Simulation summary

Crystal; Space group; Method; Crystal density [g/cm^3]; E_coh [eV per atom]
FeTaO4; Pca2_1; r2SCAN; 7.55; 6.49